Calculated properties

With DFT-r2SCAN, we obtain for ZnScNb2N5 (Pnma) a cell volume of 864.7 Å³ and a number of atoms in the cell of 72. Calculations on HgCd3S3Te (No. 160) with Stillinger-Weber (force field) yield a cell volume (hexagonal axes) of 647.4 Å³ and a number of formula units Z of 3. Calculations on PbPdCl6 (No. 166) with rev-vdW-DF2 yield a cell volume (hexagonal axes, 24 atoms) of 641.8 Å³. With DFT (LDA), we obtain for B2 RuTi a cell volume (2 atoms) of 27.55 Å³. Calculations on LiOH·H2O (Cm) with r2SCAN+rVV10 yield a cell volume of 266.4 Å³ and a number of atoms in the cell of 36. With DFT-r2SCAN, we obtain for Hf3TaC2N2 (P4/mmm) a cell volume (Z = 1) of 93.52 Å³. Calculations on NbAgS3 (No. 161) with MACE-MPA-0 (machine-learned potential) yield a cell volume (hexagonal axes) of 625.0 Å³, a number of formula units Z of 6 and a volume per atom of 20.83 Å³. With PET-OMat-S (machine-learned potential), we obtain for CoV3Ta2 (No. 166) a cell volume (hexagonal axes, 18 atoms) of 261.7 Å³ and a volume per atom of 14.54 Å³. Calculations on ScGaK2O4 (No. 10) with vdW-DF3-opt1 yield a cell volume (8 atoms) of 102.3 Å³. Calculations on Ba3CuCoVO8 (Cm) with DFT-r2SCAN yield a cell volume (28 atoms) of 431.2 Å³ and a volume per atom of 15.40 Å³. Calculations on Nb2MnN3 (No. 194) with DFT-r2SCAN yield a cell volume of 248.9 Å³, a number of formula units Z of 4 and a volume per atom of 10.37 Å³. Calculations on FeSbO4 (No. 65) with SevenNet-l3i5 (machine-learned potential) yield a cell volume of 138.0 Å³, a number of formula units Z of 2 and a volume per atom of 11.50 Å³. With DFT-r2SCAN, we obtain for Sn3N4 (No. 159) a cell volume (Z = 4) of 473.1 Å³ and a volume per atom of 16.90 Å³. With MACE-MPA-0 (machine-learned potential), we obtain for Na6SbPS8 (P-4) a cell volume (Z = 1) of 369.1 Å³ and a volume per atom of 23.07 Å³. Calculations on beta-HgCu2I4 (No. 121) with PET-MAD-S 1.6+D3(BJ) (machine-learned potential) yield a cell volume (14 atoms) of 447.7 Å³. Calculations on Y2N (No. 166) with DFT-r2SCAN yield a cell volume (hexagonal axes, 9 atoms) of 190.2 Å³ and a volume per atom of 21.13 Å³. With DFT-PBE, we obtain for MgZnTe2 (P-4m2) a cell volume (4 atoms) of 127.9 Å³. Calculations on MoCrN2 (No. 25) with DFT-PBEsol yield a cell volume (4 atoms) of 36.01 Å³. Calculations on Rb3ClI2 (P-3m1) with DFT-r2SCAN yield a cell volume of 272.0 Å³ and a number of formula units Z of 1. Calculations on ZnCaOTe (No. 186) with DFT-PBEsol yield a cell volume of 167.6 Å³ and a number of atoms in the cell of 8. Calculations on NbZrC (No. 160) with DFT-PBE yield a cell volume (hexagonal axes, Z = 3) of 139.9 Å³. Calculations on Hg3Tl2Te4 (No. 15) with r2SCAN+rVV10 yield a cell volume (Z = 4) of 1159 Å³. With DFT-HSE06, we obtain for GaAl3N3As (P3m1) a cell volume (8 atoms) of 104.9 Å³. Calculations on ordered PdSi0.5Ge0.5S4 (No. 2) with r2SCAN+D3(BJ) yield a cell volume (12 atoms) of 225.2 Å³. With AM05, we obtain for wurtzite MgTe (No. 186) a cell volume (Z = 2) of 135.3 Å³. With MACE-MPA-0 (machine-learned potential), we obtain for Pt4GeSi3 (R3m) a cell volume (hexagonal axes) of 368.2 Å³ and a number of formula units Z of 3. With optB88-vdW, we obtain for BeZn3SeTe2S (Pmm2) a cell volume (Z = 1) of 190.1 Å³. With r2SCAN-L, we obtain for AlGa3Sb3As (No. 8) a cell volume of 438.1 Å³ and a number of formula units Z of 2. Calculations on AlMg2SrGe (No. 107) with DFT-r2SCAN yield a cell volume (Z = 6) of 728.8 Å³ and a volume per atom of 24.29 Å³. With DFT-r2SCAN, we obtain for In4NSb3 (No. 160) a cell volume (hexagonal axes, Z = 3) of 720.6 Å³. Calculations on Hg2Zn2SSe3 (No. 156) with DFT (LDA) yield a cell volume of 190.2 Å³ and a number of formula units Z of 1. Calculations on Sn2Pb2S3Te (No. 25) with BEEF-vdW yield a cell volume of 236.2 Å³ and a number of formula units Z of 1.